First-principles data

With r2SCAN meta-GGA, we obtain for Na3Mn2NpS6 [C2/m] an energy above hull of 28 meV/atom, a cohesive energy of 4.06 eV/atom, a states at Fermi level of 0.36 per eV per atom, an unenhanced Sommerfeld coefficient of 10.2 mJ/(mol K²), a density of 4.13 g/cm³ and a formation energy with spin-orbit coupling of -1.412 eV/atom.
Calculations on CuTi12Zn3 [P4/mmm] with r2SCAN meta-GGA yield an energy above hull of 48 meV/atom, a cohesive energy of 4.11 eV/atom, a states at Fermi level of 1.05 per eV per atom, an unenhanced Sommerfeld coefficient of 39.5 mJ/(mol K²) and a density of 5.41 g/cm³.
Calculations on AuCCoY2 [P4/mmm] with r2SCAN meta-GGA yield an energy above hull of 0.0 meV/atom, a cohesive energy of 5.41 eV/atom, a states at Fermi level of 0.41 per eV per atom, an unenhanced Sommerfeld coefficient of 4.80 mJ/(mol K²), a density of 8.14 g/cm³ and a formation energy with spin-orbit coupling of -0.615 eV/atom.
With r2SCAN meta-GGA, we obtain for Fe2Pd3Pt4 [C2/m] an energy above hull of 16 meV/atom, a cohesive energy of 5.15 eV/atom, a states at Fermi level of 0.71 per eV per atom, an unenhanced Sommerfeld coefficient of 15.12 mJ/(mol K²), a density of 15.29 g/cm³ and a formation energy with spin-orbit coupling of -0.209 eV/atom.
Calculations on Al4Mn2Sc5 [Pbam] with r2SCAN meta-GGA yield an energy above hull of 80 meV/atom, a cohesive energy of 4.06 eV/atom, a states at Fermi level of 0.64 per eV per atom, an unenhanced Sommerfeld coefficient of 16.7 mJ/(mol K²) and a density of 3.53 g/cm³.
With r2SCAN meta-GGA, we obtain for Ti12CuIn3 [P4/mmm] an energy above hull of 41 meV/atom, a cohesive energy of 4.33 eV/atom, a states at Fermi level of 0.70 per eV per atom, an unenhanced Sommerfeld coefficient of 26.4 mJ/(mol K²) and a density of 5.73 g/cm³.
With r2SCAN meta-GGA, we obtain for In2PdRh [P4/mmm] an energy above hull of 17 meV/atom, a cohesive energy of 4.11 eV/atom, a states at Fermi level of 0.49 per eV per atom, an unenhanced Sommerfeld coefficient of 4.60 mJ/(mol K²) and a density of 10.75 g/cm³.
With r2SCAN meta-GGA, we obtain for Eu5Pb3 [I4/mcm] an energy above hull of 0.0 meV/atom, a cohesive energy of 3.12 eV/atom, a states at Fermi level of 1.47 per eV per atom, an unenhanced Sommerfeld coefficient of 27.68 mJ/(mol K²), a density of 8.51 g/cm³ and a formation energy with spin-orbit coupling of -0.734 eV/atom. In the lab, Eu5Pb3 (I4/mcm) shows a density of 8.35 g/cm³ (W5Si3 type).
With r2SCAN+rVV10, we obtain for SrNpAs2 [R-3m] an energy above hull of 0.0 meV/atom, a cohesive energy of 4.59 eV/atom, a states at Fermi level of 0.32 per eV per atom, an unenhanced Sommerfeld coefficient of 3.00 mJ/(mol K²), a density of 7.09 g/cm³ and a formation energy with spin-orbit coupling of -1.332 eV/atom.
Calculations on Ce2MgRb3Se6 [C2/m] with r2SCAN+rVV10 yield an energy above hull of 20 meV/atom, a cohesive energy of 4.20 eV/atom, a states at Fermi level of 0.91 per eV per atom, an unenhanced Sommerfeld coefficient of 25.6 mJ/(mol K²) and a density of 4.68 g/cm³.
Calculations on CuMo5Nb6 [Immm] with r2SCAN meta-GGA yield an energy above hull of 53 meV/atom, a cohesive energy of 5.95 eV/atom, a states at Fermi level of 0.68 per eV per atom, an unenhanced Sommerfeld coefficient of 19.1 mJ/(mol K²) and a density of 9.25 g/cm³.
Calculations on AuCa4N2Sn [Amm2] with r2SCAN meta-GGA yield an energy above hull of 37 meV/atom, a cohesive energy of 3.95 eV/atom, a states at Fermi level of 0.21 per eV per atom, an unenhanced Sommerfeld coefficient of 4.00 mJ/(mol K²), a density of 4.99 g/cm³ and a formation energy with spin-orbit coupling of -0.877 eV/atom.